Ag2MgSiSe4 (space group Pc), (011) surface by r2SCAN+rVV10 -> E$_{surf}$ 0.38 J/m2
Ag1 N1 S1 Ti1 (space group Pmn2$_1$, No. 31), (010) slab by r2SCAN meta-GGA -> E$_{surf}$ 0.38 J/m2
Cr5Si3B (space group P63/mcm), (10-10) surface, ending in Si over Cr by r2SCAN meta-GGA -> E$_{surf}$ 2.33 J/m2
ScNb3O6 (space group P6322), (10-13) surface by r2SCAN meta-GGA (remark: may be polar) -> E$_{surf}$ 1.92 J/m2
Bi1 Ga1 O4 (space group Cmmm, No. 65), (010) slab by r2SCAN meta-GGA -> E$_{surf}$ 0.69 J/m2
BaAlGeF (space group P4/nmm), (101) surface, 15.5 Å film by DFT-LDA (remark: doubtful: it includes the strain energy of another functional's geometry) -> E$_{surf}$ 0.86 J/m2
In1 Sn4 (space group P6/mmm, No. 191), (10$\bar{1}$0) slab by DFT (PBEsol) -> E$_{surf}$ 0.44 J/m2
B6 Bi1 Fe1 O18 Sr6 (space group R$\bar{3}$, No. 148), (02$\bar{2}$1) slab by r2SCAN+U (remark: may be polar) -> E$_{surf}$ 0.92 J/m2
PbB2O4 (space group Pbcn), (001) surface by r2SCAN meta-GGA -> E$_{surf}$ 0.16 J/m2
Tc1 W4 (space group P4$_2$/mmc, No. 131), (105) slab by r2SCAN meta-GGA -> E$_{surf}$ 3.71 J/m2
Cr2 O12 Ru1 Sr6 (space group C2/m, No. 12), (100) slab, terminated by half a layer of O, with SrO beneath by r2SCAN meta-GGA -> E$_{surf}$ 1.22 J/m2
cementite-type Fe$_3$B, (210) slab by r2SCAN meta-GGA -> E$_{surf}$ 2.86 J/m2
Be2TeSe (space group P-4m2), (112) surface, ending in Be2TeSe over Be2TeSe by r2SCAN meta-GGA -> E$_{surf}$ 0.44 J/m2
HfTiAl (space group P63/mmc), (11-20) surface by r2SCAN meta-GGA -> E$_{surf}$ 2.02 J/m2
C1 W2 (space group Pnnm, No. 58), (100) slab, terminated by half a layer of C, with W beneath by r2SCAN meta-GGA -> E$_{surf}$ 3.07 J/m2
Hf1 O1 Zr4 (space group C2/c, No. 15), (010) slab by r2SCAN+rVV10 -> E$_{surf}$ 2.14 J/m2
Ge1 S3 Sn1 (space group P2$_1$/c, No. 14), (010) slab, S-terminated, with Sn beneath by r2SCAN+rVV10 -> E$_{surf}$ 0.27 J/m2
Fe6Si2B (space group P-62m), (21-30) surface by r2SCAN meta-GGA -> E$_{surf}$ 2.40 J/m2
Co1 Ge1 Zr1 (space group Pnma, No. 62), (210) slab by r2SCAN meta-GGA -> E$_{surf}$ 1.88 J/m2
Al1 Sc2 Tc1 (space group Fm$\bar{3}$m, No. 225), (311) slab by r2SCAN meta-GGA -> E$_{surf}$ 1.83 J/m2
CaReO$_4$Cl·2H$_2$O (space group Cmcm, No. 63), (130) slab, terminated by O (out of ReO$_4$), with ClH$_2$, ReO$_3$ (out of ReO$_4$) and Ca beneath by r2SCAN meta-GGA -> E$_{surf}$ 0.28 J/m2
Ru1 Si1 Zn2 (space group P6$_3$/mmc, No. 194), (10$\bar{1}$0) slab, 3.4 Å thick by PET-OMat-S (machine-learned potential) -> E$_{surf}$ 1.47 J/m2
B1 In1 P2 (space group R3m, No. 160), (11$\bar{2}$0) slab, 7.3 Å thick by DFT (PBEsol) -> E$_{surf}$ 0.19 J/m2
Ca(H2PO4)2·H2O (space group P-1), (010) surface, ending in H over half a plane of O, H, O, H and O by r2SCAN+rVV10 -> E$_{surf}$ 0.35 J/m2
aluminium cyclohexaphosphate (AlP$_3$O$_9$), (010) slab, O-terminated, with PO$_3$ beneath by r2SCAN meta-GGA -> E$_{surf}$ 0.46 J/m2
Al4 Ir3 Os1 (space group P4/mmm, No. 123), (110) slab by r2SCAN meta-GGA -> E$_{surf}$ 2.47 J/m2
Cs2UO2(NO3)4 (space group P21/c), (111) surface by r2SCAN+rVV10 -> E$_{surf}$ 0.21 J/m2
CaY2O4 (space group Pnma), (001) surface, ending in O over O and Ca by r2SCAN meta-GGA -> E$_{surf}$ 0.91 J/m2
Hf2ReB2 (space group P4/mbm), (111) surface by DFT (PBEsol) -> E$_{surf}$ 3.48 J/m2
Mn3 O6 W1 (space group R$\bar{3}$, No. 148), (12$\bar{3}$2) slab by r2SCAN meta-GGA (remark: perhaps lowered by a distortion) -> E$_{surf}$ 0.88 J/m2
CaRuO3 (space group R-3c), (11-20) surface, 8.2 Å film by SevenNet-l3i5 (machine-learned potential) -> E$_{surf}$ 0.98 J/m2
Zr2Fe3Ni (space group P63/mmc), (11-23) surface by r2SCAN meta-GGA -> E$_{surf}$ 2.36 J/m2